Computed values

* SrMo3O6(PO4)2 (No. 11), at 600 K: r2SCAN+U phonon thermal conductivity along the a axis 0.85 W m⁻¹ K⁻¹
* ZnScInS4 (No. 74), at 600 K: r2SCAN meta-GGA phonon thermal conductivity 2.7 W m⁻¹ K⁻¹, isotopically pure lattice thermal conductivity 2.7 W m⁻¹ K⁻¹, κ_L at 100 nm grain size 1.7 W m⁻¹ K⁻¹, lattice component of thermal diffusivity 1.4 mm²/s, volumetric specific heat at constant volume 1.91 MJ/(m³ K), anharmonic phonon line width in % of frequency (heat-capacity-weighted average) 5.1
* Na2ZnBr4 (No. 62), at 300 K: r2SCAN+rVV10 phonon thermal conductivity 0.74 W m⁻¹ K⁻¹, isotopically pure lattice thermal conductivity 0.74 W m⁻¹ K⁻¹, κ_L at 100 nm grain size 0.63 W m⁻¹ K⁻¹, lattice component of thermal diffusivity 0.53 mm²/s, volumetric specific heat at constant volume 1.40 MJ/(m³ K), anharmonic phonon line width in % of frequency (heat-capacity-weighted average) 6.1
* BiCuO3 (No. 62), at 300 K: r2SCAN meta-GGA phonon thermal conductivity along the a axis 4.0 W m⁻¹ K⁻¹, lattice contribution to the b-axis thermal conductivity 6.7 W m⁻¹ K⁻¹, κ_L,c 3.7 W m⁻¹ K⁻¹